Calculated properties

At the HSEsol level, MgCdSn₂P₂As₂ (P1, #1) (+1.5% uniaxial strain along [100]) shows a calculated band gap of 1.21 eV.
At the r2SCAN meta-GGA level, Nb on Al's site in amorphous MgAl2O4 (mean over sites, Fermi level at the valence band's top, against bcc Nb and fcc Al) (remark: the same calculation in HSE06 failed its lab check; a learned potential made the glass) shows an E_form for charge state +2 of -1.65 eV, an E_form for charge state +1 of 0.66 eV, an E_form for charge state 0 of 3.79 eV and an E_form for charge state -1 of 7.67 eV.
According to r2SCAN meta-GGA, Zn3TeS2 (Cc) has a C11 of 117 GPa, a C12 of 45.9 GPa, a C13 of 36.5 GPa, a C22 of 117 GPa, a C23 of 37.5 GPa and a C33 of 124 GPa.
According to DFT (PBEsol), monoclinic Cu2SiS3 (Cc) (+1.5% biaxial strain in the (001) plane) has a lowest Γ-point phonon frequency excluding acoustic modes (imaginary reported as negative) of 67.30 cm^-1.
According to r2SCAN+U, MnTi(SO₄)₃ (R3c, #161) (at 300 K) has a frequency at 50% cumulative lattice thermal conductivity of 53 cm^-1.
At the r2SCAN meta-GGA level, Fe₂Ru₄GaAl (P4/mmm, #123) shows a C11 of 418 GPa, a C12 of 109 GPa, a C13 of 174 GPa, a C33 of 355 GPa, a C44 of 155 GPa and a C66 of 90.9 GPa.
According to r2SCAN meta-GGA, SrSbO₂F (P2₁/m, #11) has an average QTAIM atomic volume of Sr of 17.4 Å^3, an average QTAIM atomic volume of Sb of 25.6 Å^3, an average QTAIM atomic volume of O of 15.8 Å^3 and an average QTAIM atomic volume of F of 18.7 Å^3.
At the r2SCAN-L level, Fe₂CoAl₂Ga₂ (Fmmm, #69) (-1.5% biaxial strain in the (001) plane) shows a DOS within ~0.2 eV of E_F of 0.397 states/eV per atom.
According to r2SCAN + SOC, AlSnSe (R3̄m, #166) (remark: The undoped crystal's own electrons and holes change the coefficient by 10 μV/K or more up to 10²⁰ per cm³ at 300 K, up to 10²⁰ at 600 K and up to 10²¹ at 900 K, and the second set's often at heavier doping and lower temperature too. Those values, of which some even have their sign reversed, hang on the overlap, and on giving electrons and holes the same relaxation time. r2SCAN can close a real gap. HSE06 gives these bands no gap) has an intrinsic Seebeck coefficient at 600 K of -21 μV/K and an intrinsic Seebeck coefficient at 900 K of -36 μV/K.
According to r2SCAN+rVV10, Y₇BiSe₅ (Cmcm, #63) has an average QTAIM charge of Y of 1.50 e, an average QTAIM charge of Bi of -2.12 e and an average QTAIM charge of Se of -1.68 e.
According to r2SCAN meta-GGA, LiVMoO₆ (Cm, #8) has a m* of holes at 8° from the a-axis of 2.2 m0, a hole mass 8° off the ab-plane normal of 3.5 m0 and a m_h* along b of 4.2 m0.
At the r2SCAN meta-GGA level, ordered Mg₀.₅Zn₀.₅Pt (I4/mmm, #139) shows a ρλ along the worst axis of 13.2 ×10⁻¹⁶ Ω m².